At the r2SCAN meta-GGA level, Ge2O3F2 (C2/c) shows a V/N of 9.9 A^3/atom.

At the r2SCAN meta-GGA level, C5HN7 (P21/c) shows a r2SCAN E_g w/o SOC of 2.93 eV.

At the r2SCAN meta-GGA level, the (0001) surface of ZrFe6Ge6 (P6/mmm) (outermost layer a half-occupied layer of Ge, subsurface Ge) shows an outward shift δz of outer Ge atoms with respect to mid-slab of 0.10 angstrom.

According to HSE06 with spin–orbit coupling, HfSiSe (P4/nmm) has a thermopower S (undoped, a direction, 300 K) of -2 μV K⁻¹, a thermopower S (undoped, a direction, 600 K) of -3 μV K⁻¹ and a c-axis Seebeck coefficient α_c (undoped, T = 300 K) of -29 μV K⁻¹.

At the HSE12s level, YIr2B2 (Fddd) shows a calculated band gap E_g of 0.00 eV.

At the r2SCAN+rVV10 level, C11H10O4 (P-1) shows an electron occupation of the 2p subshell per carbon atom of 2.7, a centroid of the occupied C 2p PDOS (E_VBM = 0) of -5.04 eV, an electron occupation of the 1s subshell per hydrogen atom of 0.7, a centroid of the occupied H 1s PDOS (E_VBM = 0) of -5.63 eV, an electron occupation of the 2p subshell per oxygen atom of 4.5 and a centroid of the occupied O 2p PDOS (E_VBM = 0) of -4.37 eV.

According to HSE06 hybrid DFT, BiVO3F (P21/c) has a calculated band gap E_g of 3.37 eV.

At the r2SCAN meta-GGA level, Ni5Rh5Ir2 (C2/m) shows a plasma frequency ω_p of 4.15 eV, a √⟨v_F²⟩ of 2.55 ×10⁵ m/s, a ρ_0 × λ of 8.24 ×10⁻¹⁶ Ω m², a ħω_p,min of 3.39 eV, a maximum plasma energy ħω_p of 4.50 eV and a resistivity × MFP along the best axis of 7.06 ×10⁻¹⁶ Ω m².

At the r2SCAN meta-GGA level, Cs2Cr3Se4 (Cm) shows a theoretical density of 4.46 g/cm^3, a ΔE vs. competing phases of -11 meV per atom and an atomization energy per atom of 3.43 eV per atom.

According to DFT (PBEsol), BaLaCuS2Te (Cmcm) has an a of 4.183 angstrom, a unit-cell parameter b of 14.28 angstrom, a lattice parameter c of 11.49 angstrom, a theoretical density of 5.148 g/cm^3 and an average nearest-neighbour interatomic distance of 2.598 angstrom.

Experiment gives unstrained HfO2 (phase not stated) a smallest direct gap of 5.9 eV. At the vdW-DF-cx level, ferroelectric orthorhombic HfO2 (-1.5% [001] uniaxial strain) shows a calculated minimum direct band gap of 4.544 eV.

According to r2SCAN meta-GGA, Sc2ZrAu2 (P4/mbm) has an average Sc Bader charge of 1.59 e, an average Zr Bader charge of 0.79 e and an average Au Bader charge of -1.98 e.

According to HSE06 with spin–orbit coupling, AsSe2 (C2/m) has a Seebeck coefficient S of the undoped material at 600 K of 45 μV K⁻¹ and a Seebeck coefficient S of the undoped material at 900 K of 36 μV K⁻¹.

At the r2SCAN meta-GGA level, Ba8NiPdAu2 (P2/m) shows an electronic density of states at the Fermi level N(E_F) of 0.55 per eV per atom.

At the r2SCAN meta-GGA level, ordered IrIn0.5Ga0.5 (P4/mmm) shows a mean interband ε″ (800–2500 nm) of 16.

At the r2SCAN meta-GGA level, Y2MgS4 (Cmc21) shows an ω_LO,max of 369 1/cm.

At the r2SCAN+rVV10 level, RbSnS4 (P21/c) shows a formation energy from the elements of -0.71 eV per atom.

At the r2SCAN meta-GGA level, Co5Ni2 (C2/m) shows a Ni magnetic moment of 0.72 μ_B.

At the MGGAC level, Si2Ge2N4SO (Cm) (2 + 2 superlattice) shows a hole conductivity effective mass (directional harmonic mean) of 1.948 m₀.

According to r2SCAN+U+rVV10 shifted to the HSE06 gap, KMnRhCl6 (P312) has a static index of refraction (electronic only) of 1.85, a high-frequency relative permittivity of 3.41, a refractive index at a wavelength of 589 nm of 1.90, a static electronic birefringence of 0.045, a birefringence Δn at 589 nm of 0.059 and an Abbe value of 19.

According to r2SCAN meta-GGA, La4Ni3Ag (Pmm2) has an interband ε_2 at 3 eV of 13 and an interband ε_2 at 5 eV of 5.1.

At the HSE06 hybrid DFT level, BaGeSiO5 (Pna21) shows a formation energy from the elements of -2.58 eV per atom.

At the r2SCAN+U level, FrTiVF6 (Imma) shows a Ti magnetic moment of 0.75 μ_B and a V magnetic moment of 2.24 μ_B.

According to r2SCAN meta-GGA, SrPtRuO6 (P312) has a strontium electric field gradient (V_zz) of -2.29 ×10²¹ V/m², an EFG asymmetry parameter η at the Sr site of 0.00, a Sr quadrupolar coupling magnitude of 16.9 MHz, a frequency of the uppermost Sr NQR line of 2.82 MHz, a ruthenium electric field gradient (V_zz) of 2.03 ×10²¹ V/m² and an EFG asymmetry parameter η at the Ru site of 0.00.

At the r2SCAN+rVV10 level, the 1L MoSSe (Se side down)/scandium (10-10) interface (remark: the sheet didn't stay whole) shows an unrelaxed W_sep of 4.05 J m⁻², an interfacial spacing of 1.77 angstrom, a contact work function of 3.67 eV and an E_vac(with sheet) − E_vac(without sheet) of 1.75 eV.

At the DFT (PBEsol) level, the (105) surface of LaFe2Si2 (I4/mmm) (NM calculation) shows a work function φ of 3.42 eV.

According to HSE06 hybrid DFT, CsTl(SO4)2 (P-3) has a calculated band gap E_g of 4.32 eV.

According to r2SCAN+rVV10, HgCd2SeS2 (Cmc21) has a BTE-calculated LTC along the a axis at 300 K using r2SCAN of 0.85 W m-1 K-1, a lattice thermal conductivity along the b axis at 300 K (BTE, r2SCAN) of 0.95 W m-1 K-1, a lattice thermal conductivity along the c axis at 300 K (BTE, r2SCAN) of 1.15 W m-1 K-1, a mean free path above which phonons carry half of the heat at 300 K (Boltzmann transport, r²SCAN) of 9.0 nm, a directionally averaged lattice thermal conductivity κ_l at 300 K for a monoisotopic composition (Peierls–Boltzmann equation, r2SCAN) of 0.99 W m-1 K-1 and a r2SCAN BTE 4ph share of heat-carrying phonon scattering at T = 300 K of 33.2 %.

At the r2SCAN meta-GGA level, CaAgZn2 (Cmcm) shows a spectral width of the hyperbolic regime of 0.00 eV and a mean interband ε″ (800–2500 nm) of 40.

At the r2SCAN+rVV10 level, NaTlBaCl6 (P312) shows a Cl quadrupolar coupling magnitude of 26.0 MHz and a frequency of the uppermost Cl NQR line of 13.2 MHz.

At the r2SCAN meta-GGA level, the 193Ir Mössbauer effect in Sc2MnIr3Si4 (P-4m2) shows a site-averaged isomer shift δ_IS (rel. to Ir metal) of 1.10 mm/s.

At the r2SCANh level, KNa2Au3P2 (R-3m) shows a calculated band gap E_g of 0.96 eV.